Ag2SiS2Te (Imm2) by DFT (LDA) (remark: doubtful: it includes the strain energy of another functional's geometry) -> energy of formation -0.26 eV/atom
Ca2Pt2In3Sn (Cm) by DFT (r2SCAN) -> energy of formation -0.82 eV/atom
Fr3ScF6 (I4/m) by DFT (r2SCAN) -> energy of formation -3.50 eV/atom
Fe3Co3PdNi5 (Pmm2) by DFT (LDA) (remark: doubtful: it includes the strain energy of another functional's geometry) -> energy of formation 0.01 eV/atom
CsTlTeSe3 (Cmcm) by r2SCAN+rVV10 -> energy of formation -0.49 eV/atom
LaCuZnGe2 (I-4m2) by PET-OMat-S (machine-learned potential) -> energy of formation -0.52 eV/atom
layered LiRhO2 (R-3m) by WC (remark: doubtful: it includes the strain energy of another functional's geometry) -> energy of formation -1.27 eV/atom
CsAgUSe3 (Cmcm) by r2SCAN+rVV10 -> energy of formation -1.31 eV/atom
CaHF (P4/nmm) by DFT (r2SCAN) -> energy of formation -2.45 eV/atom
BaMg20B32 (P6/mmm) by DFT (r2SCAN) -> energy of formation -0.13 eV/atom
SrAu (R-3m) by PET-MAD-S 1.6 (machine-learned potential) -> energy of formation -0.64 eV/atom
Rb2MoSe2S (C2/m) by r2SCAN+rVV10 -> energy of formation -1.06 eV/atom
SrCuCl4 (I4/mcm) by DFT (r2SCAN) (remark: not the ground state) -> energy of formation -1.76 eV/atom
Cu5Ir (P4/mmm) by MACE-MPA-0 (machine-learned potential) -> energy of formation 0.08 eV/atom
K3BiPu2Se6 (C2/m) by r2SCAN+rVV10 -> energy of formation -1.53 eV/atom
Zr6Al4N3 (Cmcm) by DFT (r2SCAN) -> energy of formation -1.14 eV/atom
Ba2BiMnSe5 (Cmc2_1) by r2SCAN+rVV10 -> energy of formation -1.40 eV/atom
TaW2Ti4Cr2 (C2/m) by MACE-MPA-0 (machine-learned potential) -> energy of formation 0.02 eV/atom
Ca2PbBr6 (P-31m) by r2SCAN+D3(BJ) -> energy of formation -2.08 eV/atom
Sc10Ti4N15 (C2/m) by DFT (r2SCAN) -> energy of formation -2.02 eV/atom
FrCaBO3 (P2_13) by DFT (r2SCAN) -> energy of formation -2.75 eV/atom
alpha-MnSO4 by revTPSS -> energy of formation -1.40 eV/atom; vs experiment: formation enthalpy -1065.3 kJ/mol, or -1.8402 eV/atom (298 K)
YAlTa2O8 (I-4) by TPSS (remark: doubtful: it includes the strain energy of another functional's geometry) -> energy of formation -3.03 eV/atom
ScZnAl (P-6m2) by DFT (r2SCAN) -> energy of formation -0.48 eV/atom